First-principles data

We ran r2SCAN meta-GGA on Hf5GaSn3 (space group P63/mcm) and found that its volume of the conventional unit cell (Z = 2) is 371.9 Å³. When SrAu5 (space group P6/mmm) is calculated with r2SCAN meta-GGA, the conventional cell volume (6 atoms) is 127.9 Å³ and the volume per atom is 21.31 Å³. We ran r2SCAN meta-GGA on Ni15GaSb4 (space group P4/mmm) and found that its volume of the conventional unit cell is 245.2 Å³ and its number of atoms in the cell is 20. When ZrO$_{2}$ (space group P4/nmm) is calculated with DFT (PBE), the unit-cell volume is 64.14 Å³, the number of formula units Z is 2 and the volume per atom is 10.69 Å³. We ran SCAN on La$_{3}$RuSn (space group Pm$\bar{3}$m) and found that its volume of the unit cell is 158.3 Å³, its number of formula units Z is 1 and its volume per atom is 31.66 Å³. When Ca$_{2}$Rh$_{6}$GaSnGe$_{2}$ (space group P$\bar{6}$m2) is calculated with DFT (PBEsol), the conventional cell volume is 210.1 Å³ and the number of atoms in the cell is 12. When Na4PbGe2Se6 (space group C2) is calculated with r²SCAN+rVV10, the unit cell volume (Z = 2) is 658.3 Å³. When Cu2SnPS4F (space group P21/c) is calculated with r²SCAN+rVV10, the cell volume V is 668.5 Å³, the number of atoms in the cell is 36 and the volume per atom is 18.57 Å³. We ran r2SCAN meta-GGA on Nb2Cu2Be15 (space group R-3m) and found that its conventional cell volume (hexagonal axes, 57 atoms) is 526.1 Å³ and its volume per atom is 9.230 Å³. We ran r2SCAN meta-GGA on SrNi$_{2}$BiSb (space group P2$_{1}$/m) and found that its unit cell volume (Z = 2) is 216.5 Å³. When Co8Pt (space group I4/mmm) is calculated with DFT (PBEsol), the unit cell volume (18 atoms) is 198.2 Å³. We ran r2SCAN meta-GGA on K$_{2}$PdH$_{6}$ (space group Fm$\bar{3}$m) and found that its cell volume is 537.8 Å³, its number of atoms in the cell is 36 and its volume per atom is 14.94 Å³. We ran HSE06 hybrid DFT on BaBi$_{2}$Ta$_{2}$O$_{9}$ (space group Fmm2) and found that its conventional cell volume (Z = 8) is 1612 Å³. When Fe$_{2}$GeO$_{4}$ (space group Fd$\bar{3}$m) is calculated with DFT (PBEsol), the cell volume V is 581.0 Å³ and the number of atoms in the cell is 56. When Ta2ScCaO3N3 (space group #146) is calculated with HSE06 hybrid DFT, the cell volume (hexagonal axes) is 361.2 Å³ and the number of atoms in the cell is 30. When TaNb$_{2}$WC$_{4}$ (space group R3m) is calculated with HSE06 hybrid DFT, the unit-cell volume (hexagonal axes) is 259.5 Å³, the number of atoms in the cell is 24 and the volume per atom is 10.81 Å³.